Computed values

With HISS+SOC, we obtain for Sc$_2$Nb$_2$Fe$_2$Si$_3$Ge [Cm, No. 8] a D(E) averaged from about 0.4 eV below to about 0.4 eV above E$_F$ of 0.440 states/eV per atom.